According to r2SCAN, Co7Fe2 [P-62m, hexagonal] has a conventional cell volume (9 atoms) of 99.44 Å³ and a volume per atom of 11.05 Å³. At the PBEsol level, AgBiBr6CsK [F-43m, cubic] shows a volume of the unit cell (Z = 4) of 1388 Å³. According to PBE, H5LiNa4 [I4/mmm, tetragonal] has a unit cell volume of 260.8 Å³ and a number of formula units Z of 2. According to r2SCAN, Ba8PSb3 [Amm2, orthorhombic] has a cell volume V of 999.9 Å³ and a number of formula units Z of 2. At the r2SCAN level, AlHfSe [P4/nmm, tetragonal] shows a volume of the unit cell (6 atoms) of 116.0 Å³. At the LDA level, Hf2NiSi4Ti [Pm, monoclinic] shows a conventional cell volume (Z = 1) of 119.2 Å³. At the PBE level, 4H-Si [P63/mmc, hexagonal] shows a unit cell volume of 163.1 Å³ and a number of atoms in the cell of 8. According to MACE-MPA-0 (machine-learned potential), cubic ClCsO4 has a cell volume V of 531.5 Å³ and a number of atoms in the cell of 24. At the SCAN level, Au2Cl6Zr [P-3m1, trigonal] shows a volume of the conventional unit cell (Z = 1) of 308.1 Å³. At the LDA level, Cu5SeZn [P4/mmm, tetragonal] shows a volume of the conventional unit cell (Z = 1) of 90.90 Å³ and a volume per atom of 12.99 Å³. According to MACE-MPA-0+D3(BJ) (machine-learned potential), ordered In0.75Ga0.25Se [Cm, monoclinic] has a volume of the conventional unit cell of 462.3 Å³ and a number of atoms in the cell of 16. According to HSE06, Ba3O7Th2 [I4/mmm, tetragonal] has a unit cell volume (24 atoms) of 470.4 Å³ and a volume per atom of 19.60 Å³. According to r²SCAN+rVV10, KLaNaO5Ta [P4/nmm, tetragonal] has a unit cell volume of 274.3 Å³ and a number of formula units Z of 2. At the rev-vdW-DF2 level, PdAgO2 [Pmmm] shows a unit cell volume (4 atoms) of 54.90 Å³. According to r2SCAN, Ni9AlSi2 [P4/mmm] has a unit-cell volume (Z = 1) of 127.0 Å³. According to r2SCAN, ZnInAsSe [R3m] has a cell volume V (hexagonal axes, 12 atoms) of 310.1 Å³ and a volume per atom of 25.84 Å³.